Calculated properties

* trigonal Y3As2Te (space group P-3m1): r²SCAN+rVV10 unit-cell volume 155.5 Å³, number of formula units Z 1
* tetragonal Sr3Fe2O4I2 (space group I4/mmm): DFT-PBEsol unit-cell volume 418.9 Å³, number of atoms in the cell 22, volume per atom 19.04 Å³